Calculated properties

When La4NiRh (space group P2_1/m, No. 11) is calculated with DFT (r2SCAN), the mean Bader basin volume V_Bader of La is 28.4 Å3, the mean Bader basin volume V_Bader of Ni is 27.2 Å3 and the mean Bader basin volume V_Bader of Rh is 31.9 Å3.

When Th5PSe4 (space group I4/mmm) is calculated with r2SCAN+rVV10, the mean Bader basin volume V_Bader of Th is 23.8 Å3, the mean Bader basin volume V_Bader of P is 27.6 Å3 and the mean Bader basin volume V_Bader of Se is 27.8 Å3.

When Sc3Pd3In2Sn (space group Amm2) is calculated with DFT (r2SCAN), the mean Bader basin volume V_Bader of Sc is 11.7 Å3, the mean Bader basin volume V_Bader of Pd is 23.6 Å3, the mean Bader basin volume V_Bader of In is 22.2 Å3 and the mean Bader basin volume V_Bader of Sn is 23.4 Å3.

When La2Mg4IrCu (space group Amm2, No. 38) is calculated with DFT (r2SCAN), the mean Bader basin volume V_Bader of La is 26.6 Å3, the mean Bader basin volume V_Bader of Mg is 12.5 Å3, the mean Bader basin volume V_Bader of Ir is 45.0 Å3 and the mean Bader basin volume V_Bader of Cu is 36.4 Å3.

We ran DFT (r2SCAN) on ZrNiRuZn (space group Pmmm, No. 47) and found that its mean Bader basin volume V_Bader of Zr is 12.4 Å3, its mean Bader basin volume V_Bader of Ni is 14.3 Å3, its mean Bader basin volume V_Bader of Ru is 18.3 Å3 and its mean Bader basin volume V_Bader of Zn is 12.9 Å3.

When Hf2Rh5As (space group Pbam, No. 55) is calculated with DFT (r2SCAN), the mean Bader basin volume V_Bader of Hf is 11.8 Å3, the mean Bader basin volume V_Bader of Rh is 16.5 Å3 and the mean Bader basin volume V_Bader of As is 14.9 Å3.

We ran DFT (r2SCAN) on Sc2NiIn (space group P4/mmm, No. 123) and found that its mean Bader basin volume V_Bader of Sc is 12.0 Å3, its mean Bader basin volume V_Bader of Ni is 22.2 Å3 and its mean Bader basin volume V_Bader of In is 29.7 Å3.

We ran r2SCAN+rVV10 on La2YZnTe5 (space group Cmc21) and found that its mean Bader basin volume V_Bader of La is 23.8 Å3, its mean Bader basin volume V_Bader of Y is 16.5 Å3, its mean Bader basin volume V_Bader of Zn is 15.6 Å3 and its mean Bader basin volume V_Bader of Te is 39.0 Å3.

We ran DFT (r2SCAN) on Fe6CoRu (space group R-3m, No. 166) and found that its mean Bader basin volume V_Bader of Fe is 11.3 Å3, its mean Bader basin volume V_Bader of Co is 12.2 Å3 and its mean Bader basin volume V_Bader of Ru is 16.2 Å3.

When Ba5SiO4Br6 (space group C2/c) is calculated with r2SCAN+rVV10, the mean Bader basin volume V_Bader of Ba is 26.1 Å3, the mean Bader basin volume V_Bader of Si is 2.9 Å3, the mean Bader basin volume V_Bader of O is 17.3 Å3 and the mean Bader basin volume V_Bader of Br is 37.5 Å3.

When Ti3NbV2(PO4)6 (space group R3, No. 146) is calculated with r2SCAN+U, the mean Bader basin volume V_Bader of Ti is 8.0 Å3, the mean Bader basin volume V_Bader of Nb is 9.1 Å3, the mean Bader basin volume V_Bader of V is 12.0 Å3, the mean Bader basin volume V_Bader of P is 2.8 Å3 and the mean Bader basin volume V_Bader of O is 15.5 Å3.

When ScMg5Pd2 (space group Immm, No. 71) is calculated with DFT (r2SCAN), the mean Bader basin volume V_Bader of Sc is 14.0 Å3, the mean Bader basin volume V_Bader of Mg is 9.4 Å3 and the mean Bader basin volume V_Bader of Pd is 42.6 Å3.